Calculated properties

monoclinic Li3Pm2YTe6 (space group C2/m) by r2SCAN+rVV10 → hole mass (normal to the ab plane) 0.24 m_e, hole mass (along a) 1.4 m_e, hole mass (along b) 1.4 m_e
monoclinic RaZr(AsO4)2 (space group C2/m) by r2SCAN meta-GGA → hole mass (along b) 2.2 m_e, hole mass (at 17° from [10−1]) 3.0 m_e, hole mass (at 13° from [101]) 37 m_e